DFT results

formula & symmetry & theory & result \\
\hline
delta-HfN & - & DFT-LDA & volume of the unit cell (Z = 4) 89.21 Å³ \\
orthorhombic BaCaCuN & Cmcm & CAM-B3LYP & unit cell volume 387.7 Å³; number of formula units Z 4; volume per atom 24.23 Å³ \\
trigonal AlCoNi & P3m1 & PET-OMat-S (machine-learned potential) & conventional cell volume (6 atoms) 72.77 Å³ \\
orthorhombic S$_2$TeTm$_2$ & Immm & r2SCAN+rVV10 & cell volume (Z = 2) 282.9 Å³; volume per atom 28.29 Å³ \\
CaBe2Si2 & I4/mmm & DFT (r2SCAN) & unit-cell volume (10 atoms) 150.8 Å³ \\
monoclinic S$_3$TeZr$_5$ & Cm & DFT (r2SCAN) & volume of the conventional unit cell (18 atoms) 388.2 Å³ \\
NbSbO4 & Pnna & DFT (r2SCAN) & unit cell volume (24 atoms) 331.7 Å³; volume per atom 13.82 Å³ \\
monoclinic As$_3$Ge$_2$PZn$_2$ & C2 & DFT (r2SCAN) & conventional cell volume (16 atoms) 349.3 Å³ \\
tetragonal AuBaSn$_3$ & I4mm & DFT (r2SCAN) & cell volume (Z = 2) 286.0 Å³; volume per atom 28.60 Å³ \\
cubic AgMgSc$_2$ & Fm$\bar{3}$m & AM05 & unit-cell volume 332.7 Å³; number of atoms in the cell 16; volume per atom 20.79 Å³ \\
trigonal Ge$_3$Sn & P$\bar{3}$m1 & RPBE & volume of the conventional unit cell 221.3 Å³; number of atoms in the cell 8 \\
Ba2WMoO8 & I-4 & vdW-DF-cx+U & volume of the conventional unit cell 395.9 Å³; number of formula units Z 2 \\
monoclinic In$_2$O$_{40}$Sn$_{19}$Sr$_{19}$ & C2 & HSE06+D3 & volume of the conventional unit cell 3150 Å³; number of formula units Z 2 \\
orthorhombic Ca$_2$O$_3$Zn & Cmc2$_1$ & DFT (r2SCAN) & cell volume (Z = 4) 351.8 Å³ \\
monoclinic Se$_2$SnSr & P2$_1$/c & r2SCAN+rVV10 & unit cell volume 471.2 Å³; number of formula units Z 4 \\
Ga3BN4 & Cm & hybrid DFT (HSE06) & volume of the unit cell 158.2 Å³; number of formula units Z 2; volume per atom 9.890 Å³ \\
NaLa2CsTe4 & P2/m & DFT (PBEsol) & unit cell volume (8 atoms) 310.1 Å³; volume per atom 38.76 Å³ \\
SmTlSe2 & R-3m & SevenNet-l3i5 (machine-learned potential) & volume of the unit cell (hexagonal axes, Z = 3) 369.5 Å³ \\
hexagonal OV & P6$_3$/mmc & r2SCAN+U & unit cell volume 39.92 Å³; number of formula units Z 2 \\
orthorhombic AgF$_8$GaNi$_2$ & Cmmm & SevenNet-0 (machine-learned potential) & unit-cell volume (24 atoms) 303.6 Å³ \\
orthorhombic BS$_3$Sc$_4$ & Cmmm & DFT (r2SCAN) & volume of the conventional unit cell 274.8 Å³; number of formula units Z 2 \\
monoclinic IrLa$_{12}$Nb$_3$O$_{28}$ & Pm & hybrid DFT (HSE06) & cell volume 658.7 Å³; number of formula units Z 1; volume per atom 14.97 Å³ \\
trigonal PS$_2$ & P$\bar{3}$m1 & vdW-DF3-opt1 & unit-cell volume 53.31 Å³; number of formula units Z 1 \\
Ti2RuCN2 & Imm2 & PBE+D3(BJ)-ATM & volume of the conventional unit cell (Z = 2) 117.2 Å³; volume per atom 9.767 Å³ \\
hexagonal AuRa$_3$ & P6$_3$22 & DFT (r2SCAN) & unit cell volume 469.4 Å³; number of formula units Z 2 \\
monoclinic Ag$_2$O$_6$TeZn$_2$ & C2/m & OFR2 & conventional cell volume 305.2 Å³; number of atoms in the cell 22 \\
cubic AuHf$_3$ & Pm$\bar{3}$n & DFT (r2SCAN) & unit cell volume (8 atoms) 161.0 Å³ \\
tetragonal AlBa$_4$GaO$_2$Sr$_2$ & I4/mmm & hybrid DFT (HSE06) & unit cell volume (20 atoms) 618.0 Å³ \\
orthorhombic CaIrP & Pmc2$_1$ & DFT (r2SCAN) & cell volume V (Z = 4) 232.6 Å³; volume per atom 19.38 Å³ \\
tetragonal Fe$_6$SiTi & P4/mmm & DFT (r2SCAN) & unit cell volume 95.28 Å³; number of formula units Z 1; volume per atom 11.91 Å³ \\
trigonal SSe$_5$Zn$_6$ & P31m & DFT (PBEsol) & volume of the unit cell 261.7 Å³; number of atoms in the cell 12 \\
W2N & P42/mnm & DFT (PBE) & unit cell volume 75.33 Å³; number of atoms in the cell 6; volume per atom 12.55 Å³ \\